DFT results

Crystal; Symmetry; Method; Result
niobium chromium phosphide NbCr2P; Cmcm, orthorhombic; r2SCAN meta-GGA; "absolute value of eQV_zz/h at the chromium nucleus 4.49 MHz; highest Cr NQR frequency 2.34 MHz; main component Vzz of the EFG tensor at P 0.72 ×10²¹ V/m²; electric field gradient asymmetry η at the phosphorus nucleus 0.99"
rubidium potassium manganese fluoride RbK2Mn2F7; I4/mmm, tetragonal; r2SCAN+U; "absolute value of eQV_zz/h at the potassium nucleus 2.27 MHz; highest K NQR frequency 1.14 MHz; main component Vzz of the EFG tensor at Mn -0.64 ×10²¹ V/m²; electric field gradient asymmetry η at the manganese nucleus 0.00; absolute value of eQV_zz/h at the manganese nucleus 5.12 MHz; highest Mn NQR frequency 1.54 MHz"
lanthanum nickel arsenide LaNi4As2; R-3m, rhombohedral; r2SCAN meta-GGA; "absolute value of eQV_zz/h at the arsenic nucleus 41.8 MHz; highest As NQR frequency 20.9 MHz"
C11H15N3OS; P-1; r2SCAN+rVV10; "absolute value of eQV_zz/h at the sulfur nucleus 33.6 MHz; highest S NQR frequency 19.2 MHz"
SrInBr2Cl; P21/m; r2SCAN+rVV10; "absolute value of eQV_zz/h at the indium nucleus 72.1 MHz; highest In NQR frequency 11.4 MHz; main component Vzz of the EFG tensor at Cl -0.86 ×10²¹ V/m²; electric field gradient asymmetry η at the chlorine nucleus 0.64; absolute value of eQV_zz/h at the chlorine nucleus 1.71 MHz; highest Cl NQR frequency 0.911 MHz"
MgCoSn2V3(PO4)6; P1, triclinic; r2SCAN+U; "absolute value of eQV_zz/h at the cobalt nucleus 91.5 MHz; highest Co NQR frequency 19.3 MHz"
Cu2CrSiS4; I-42m, tetragonal; r2SCAN meta-GGA; "absolute value of eQV_zz/h at the chromium nucleus 9.51 MHz; highest Cr NQR frequency 4.75 MHz; main component Vzz of the EFG tensor at Si 0.31 ×10²¹ V/m²; electric field gradient asymmetry η at the silicon nucleus 0.00; main component Vzz of the EFG tensor at S 8.82 ×10²¹ V/m²; electric field gradient asymmetry η at the sulfur nucleus 0.10"
Zr3Au2Al intermetallic; Fd-3m, cubic; r2SCAN meta-GGA; "absolute value of eQV_zz/h at the aluminum nucleus 2.14 MHz; highest Al NQR frequency 0.643 MHz"
(C8H14N2)Br2; P-1, triclinic; r2SCAN+rVV10; "absolute value of eQV_zz/h at the bromine nucleus 41.9 MHz; highest Br NQR frequency 21.2 MHz"
ScZrAl2; P4/mmm; r2SCAN meta-GGA; "absolute value of eQV_zz/h at the zirconium nucleus 14.6 MHz; highest Zr NQR frequency 4.37 MHz; main component Vzz of the EFG tensor at Al -2.55 ×10²¹ V/m²; electric field gradient asymmetry η at the aluminum nucleus 0.00; absolute value of eQV_zz/h at the aluminum nucleus 9.03 MHz; highest Al NQR frequency 2.71 MHz"
(C2H6OS)(CHBr3); Cc, monoclinic; r2SCAN+rVV10; "absolute value of eQV_zz/h at the sulfur nucleus 33.1 MHz; highest S NQR frequency 16.8 MHz"
Rb2(SH)I; P2_1/m, monoclinic; r2SCAN+rVV10; "absolute value of eQV_zz/h at the sulfur nucleus 32.8 MHz; highest S NQR frequency 16.4 MHz; main component Vzz of the EFG tensor at I -1.59 ×10²¹ V/m²; electric field gradient asymmetry η at the iodine nucleus 0.20; absolute value of eQV_zz/h at the iodine nucleus 26.5 MHz; highest I NQR frequency 7.87 MHz"